DFT results

AlGa3SnSb2Te (space group Cm, #8) by DFT (r2SCAN) => unit cell volume 472.8 Å³, number of atoms in the cell 16
TaV2N2 (space group P63/mmc) by DFT (r2SCAN) => unit cell volume (Z = 2) 107.8 Å³
Rb3TaH8 (space group C2/c, #15) by DFT (r2SCAN) => unit cell volume (Z = 4) 766.6 Å³
SrCa2ZnO4 (space group Cmcm) by DFT (r2SCAN) => unit cell volume (Z = 4) 450.6 Å³
Ba3Al2O6 (space group I4/mmm) by SevenNet-0 (machine-learned potential) => unit cell volume 335.4 Å³, number of atoms in the cell 22, volume per atom 15.25 Å³
CaPdIn2 (space group Cmcm, #63) by DFT (r2SCAN) => unit cell volume 363.8 Å³, number of atoms in the cell 16
CdZn4S5 (space group R3m) by PET-OMat-S (machine-learned potential) => unit cell volume (hexagonal axes) 639.6 Å³, number of formula units Z 3
V18Te17 (space group P-6m2, #187) by r2SCAN+rVV10 => unit cell volume (35 atoms) 800.5 Å³
Mo3Ga4 (space group Immm, #71) by DFT-PBEsol => unit cell volume (Z = 2) 207.3 Å³
Ba2Ag5BiSe6 (space group C2/m) by DFT-PBEsol => unit cell volume 698.3 Å³, number of atoms in the cell 28
hexagonal Ni3Sn by DFT-PBEsol => unit cell volume (8 atoms) 99.37 Å³
Hf3ZrCu2 (space group P4mm, #99) by DFT (r2SCAN) => unit cell volume 112.3 Å³, number of formula units Z 1
ZrTi2N3 (space group I4/mmm, #139) by BLYP => unit cell volume 132.5 Å³, number of atoms in the cell 12
MgLa2SiO6 (space group I4/m, #87) by DFT-PBEsol => unit cell volume 218.9 Å³, number of formula units Z 2
YCoB4 (space group I4/mmm, #139) by DFT (r2SCAN) => unit cell volume (Z = 8) 476.6 Å³
GaAl3P2Sb2 (space group R3m, #160) by SevenNet-l3i5 (machine-learned potential) => unit cell volume (hexagonal axes) 606.6 Å³, number of formula units Z 3, volume per atom 25.28 Å³
Ni3SO6 (space group R3, #146) by PET-OMat-S (machine-learned potential) => unit cell volume (hexagonal axes) 281.4 Å³, number of formula units Z 3
FeNiAl2 (space group Fm-3m, #225) by DFT (r2SCAN) => unit cell volume (16 atoms) 189.4 Å³
CrFeCoAg (space group F-43m, #216) by PET-OMat-S (machine-learned potential) => unit cell volume (16 atoms) 223.8 Å³
LiBC (space group F-43m, #216) by DFT-PBE => unit cell volume 75.84 Å³, number of formula units Z 4
pyrochlore Hg2Ru2O7 by DFT (r2SCAN) => unit cell volume 1069 Å³, number of formula units Z 8
Ga3P2Sb (space group P3m1, #156) by DFT-PBEsol => unit cell volume 136.5 Å³, number of atoms in the cell 6
V2MoMn (space group P4/mmm, #123) by hybrid DFT (HSE06) => unit cell volume (Z = 1) 51.46 Å³
Al3N2P (space group Imm2) by PET-OMAD-S (machine-learned potential) => unit cell volume 156.9 Å³, number of atoms in the cell 12
c-Hf3N4 by DFT (r2SCAN) => unit cell volume (28 atoms) 300.2 Å³
La4Pt2AuPb (space group Pmm2, #25) by DFT (r2SCAN) => unit cell volume (Z = 1) 224.1 Å³
Al5PAs2Sb2 (space group Imm2, #44) by DFT (r2SCAN) => unit cell volume 495.9 Å³, number of formula units Z 2
Cd2B2O5 (space group Pc, #7) by DFT (r2SCAN) => unit cell volume (18 atoms) 204.3 Å³, volume per atom 11.35 Å³
Ba2CaO3 (space group P-3m1, #164) by DFT (r2SCAN) => unit cell volume (6 atoms) 111.7 Å³
Eu6Os7Ga16 (space group Fm-3m, #225) by PBE+U => unit cell volume (116 atoms) 2153 Å³
Zr3In (space group Pm-3n, #223) by MS-PBEl => unit cell volume 179.1 Å³, number of atoms in the cell 8, volume per atom 22.38 Å³
AlGa3Sb2As2 (space group Fmm2, #42) by PET-OMat-S (machine-learned potential) => unit cell volume 859.3 Å³, number of formula units Z 4, volume per atom 26.85 Å³